orthorhombic Sr2Al3Ge (No. 25) by r2SCAN -> real permittivity ε′ at 633 nm 12, imaginary permittivity ε″ at 633 nm 19
tetragonal Sc4Mg3Ag (No. 123) by r2SCAN -> real permittivity ε′ at 633 nm -3.0, imaginary permittivity ε″ at 633 nm 16
tetragonal Zr4In2N (No. 141) by r2SCAN -> real permittivity ε′ at 633 nm 6.5, imaginary permittivity ε″ at 633 nm 24
Y2AuZn3Al4 (P-4m2) by r2SCAN -> real permittivity ε′ at 633 nm 3.3, imaginary permittivity ε″ at 633 nm 22
rhombohedral SrPtZn2 (No. 166) by r2SCAN -> real permittivity ε′ at 633 nm -8.5, imaginary permittivity ε″ at 633 nm 11
monoclinic Zr2Pd4Al3 (No. 12) by r2SCAN -> real permittivity ε′ at 633 nm 1.4, imaginary permittivity ε″ at 633 nm 15
monoclinic YMg11Rh (No. 12) by r2SCAN -> real permittivity ε′ at 633 nm -11, imaginary permittivity ε″ at 633 nm 18
cubic Ru2ZrGa (No. 225) by r2SCAN -> real permittivity ε′ at 633 nm 16, imaginary permittivity ε″ at 633 nm 20
cubic PdAgZn2 (No. 225) by r2SCAN -> real permittivity ε′ at 633 nm -15, imaginary permittivity ε″ at 633 nm 1.5
tetragonal Sc2HfGe2 (No. 127) by r2SCAN -> real permittivity ε′ at 633 nm 8.0, imaginary permittivity ε″ at 633 nm 15
tetragonal YPt7Sn2Ge2 (No. 139) by r2SCAN -> real permittivity ε′ at 633 nm -0.72, imaginary permittivity ε″ at 633 nm 20
Y2RuInC (P4/mmm) by r2SCAN -> real permittivity ε′ at 633 nm 2.8, imaginary permittivity ε″ at 633 nm 19
trigonal La2YP3 (No. 164) by r2SCAN+rVV10 -> real permittivity ε′ at 633 nm 8.3, imaginary permittivity ε″ at 633 nm 9.2
monoclinic Sc4Ni2InGe4 (No. 12) by r2SCAN -> real permittivity ε′ at 633 nm 4.1, imaginary permittivity ε″ at 633 nm 20
orthorhombic Hf3TaN2 (No. 63) by r2SCAN -> real permittivity ε′ at 633 nm 3.4, imaginary permittivity ε″ at 633 nm 14
tetragonal Pd9InSn2 (No. 123) by r2SCAN -> real permittivity ε′ at 633 nm -12, imaginary permittivity ε″ at 633 nm 34